Calculated properties

When cubic SiGe(110)/monoclinic Sr2B2O5(001) is calculated with r²SCAN+rVV10 with HSE06 band edges, the valence offset (film less substrate) is 5.22 eV and the conduction offset (film less substrate) is 0.06 eV.

When F-43m BAs(111)B on Fdd2 PdF4(110) is calculated with r²SCAN+rVV10 with HSE06 band edges, the valence offset (film less substrate) is 1.77 eV and the conduction offset (film less substrate) is 0.57 eV.

We ran r²SCAN+rVV10 with HSE06 band edges on orthorhombic BaZnF4(110)/monoclinic Nb2O5(100) and found that its valence offset (film less substrate) is -1.01 eV and its conduction offset (film less substrate) is 2.05 eV.

We ran r²SCAN+rVV10 with HSE06 band edges on orthorhombic YCuS2(001)/orthorhombic InS(010) and found that its valence offset (film less substrate) is -0.03 eV and its conduction offset (film less substrate) is 0.73 eV.